First-principles data

Crystal & Space group & System & Method & Remark & Result \\
\hline
ordered In₀.₂₅Al₀.₇₅As & P4̄3m, No. 215 & n-type carriers & r2SCAN+SOC & - & (PF/τ)_max (300 K) 11 ×10¹⁰ W/(m K² s); (PF/τ)_max (600 K) 40 ×10¹⁰ W/(m K² s); (PF/τ)_max (900 K) 85 ×10¹⁰ W/(m K² s) \\
AgBiSbS4 & Imma & - & r2SCAN+rVV10 & - & abs. cross section per particle volume (small sphere in water, 400–700 nm) 4.4 μm²/μm³; abs. cross section per particle volume (small sphere in water, 700–1350 nm) 1.6 μm²/μm³ \\
tetragonal PbTiO3 & P4mm & (110) surface, ending in half a plane of O over PbTiO, from the bulk band edges & hybrid DFT (HSE06) & - & CBM depth below vacuum 3.36 eV \\
Bi12GeO20 & I23 & O vacancy, site 8c at 0.1 0.1 0.1 & hybrid DFT (HSE06) & further charges may be stable & (2+/0) thermodynamic transition level above the valence band edge 2.49 eV; (2+/0) thermodynamic transition level below the conduction band edge 1.14 eV \\
baddeleyite (zirconium oxide) & - & defect pair of H in an interstitial position and an O-site vacancy (Hᵢ–V_{O}) & DFT (r2SCAN) & the atom fills the vacancy & metastable (2+/+) thermodynamic transition level above the valence band edge 0.46 eV \\
MgHg3Te4 & P-4m2 & - & N12 & without LO-TO splitting & maximum zone-center phonon frequency (no LO-TO splitting) 246 cm⁻¹ \\
Mg₆PtAu₅ & Immm, No. 71 & - & DFT (r2SCAN) & - & R(450 nm) 84 %; R(550 nm) 86 %; R(633 nm) 85 %; R(650 nm) 85 % \\
Na₃Cd₂IrO₆ & C2/m, No. 12 & - & DFT (r2SCAN) & - & abs. cross section per particle volume (small sphere in water, 400–700 nm) 7.6 μm²/μm³; abs. cross section per particle volume (small sphere in water, 700–1350 nm) 8.8 μm²/μm³ \\
Tl₄Dy₃ScS₈ & R3̄m, No. 166 & - & hybrid DFT (HSE06) & 4f levels left out & calculated band gap 1.74 eV \\
LaAu₃Al & P6₃/mmc, No. 194 & - & DFT (r2SCAN) & - & mean atoms-in-molecules (AIM) charge on La 1.74 e; mean atoms-in-molecules (AIM) charge on Au -1.22 e; mean atoms-in-molecules (AIM) charge on Al 1.93 e \\
Rh₂CuAl₂ & P3m1, No. 156 & - & DFT (r2SCAN) & - & phonon resistivity ρph perpendicular to c at room temperature 19.42 micro-ohm cm; c-axis electron-phonon resistivity at room temperature 38.11 micro-ohm cm; electron-phonon coupling parameter 0.374; electron MFP at room temperature 7.132 nm \\
RhSbS₃ & Pnma, No. 62 & N-on-S substitution (N_{S}), site 4c at 0.3 0.25 0.21, in the growth that favours it most & r2SCAN with HSE06 band edges & - & defect formation energy at the valence band maximum (q = +1) 3.47 eV; defect formation energy at the valence band maximum (q = 0) 2.88 eV; defect formation energy at the valence band maximum (q = -1) 3.19 eV \\